{"formula": "orthorhombic BaCl2", "sg": "Pnma", "xc": "DFT-PBEsol", "volume of the conventional unit cell [Å³]": 341.3, "number of formula units Z": 4}
{"formula": "C1 Cu1 Nb2 S2", "sg": "#156", "xc": "DFT-PBEsol", "unit cell volume (Z = 1) [Å³]": 85.58, "volume per atom [Å³]": 14.26}
{"formula": "Al1 Ca6 O2 Sn1", "sg": "#225", "xc": "DFT-PBEsol", "cell volume V [Å³]": 874.8, "number of atoms in the cell": 40}
{"formula": "C2 Fe5 V1", "sg": "#4", "xc": "DFT-PBEsol", "volume of the conventional unit cell (16 atoms) [Å³]": 144.0}
{"formula": "C1 Hf4 N3", "sg": "#123", "xc": "DFT (LDA)", "conventional cell volume [Å³]": 90.72, "number of formula units Z": 1, "volume per atom [Å³]": 11.34}
{"formula": "vanadium", "sg": "#229", "xc": "PET-MAD-S 1.6 (machine-learned potential)", "volume of the conventional unit cell (2 atoms) [Å³]": 26.94, "volume per atom [Å³]": 13.47}
{"formula": "Sb2 Tm6 Zn1", "sg": "#189", "xc": "DFT-r2SCAN", "unit cell volume (9 atoms) [Å³]": 235.9}
{"formula": "Cr4 O7 Sr3", "sg": "#139", "xc": "r2SCAN+U", "volume of the unit cell (Z = 2) [Å³]": 391.2}